DFT results

compound & symmetry & method & result \\
\hline
FeB$_4$ (iron tetraboride) & Pnnm, orthorhombic & r²SCAN & real permittivity ε′ at 633 nm 10; imaginary permittivity ε″ at 633 nm 5.3 \\
Mn(SO$_4$)F & P$\bar{1}$, triclinic & r2SCAN+U & mean-field transition temperature T$_{MF}$ 110 K; paramagnetic Curie–Weiss temperature 109 K; energy width of the spin-wave spectrum 30 meV \\
Ba5Ge4 & C2/m & r²SCAN & colour parameter L* 71; a* coordinate in CIELAB color space 1; yellowness (b*) 0.00; CIE 1976 a,b chroma 1 \\
CaTaO$_2$N (calcium tantalum oxynitride) & Pmc2$_1$, orthorhombic & SCAN & E$_{form}$ -2.65 eV/atom \\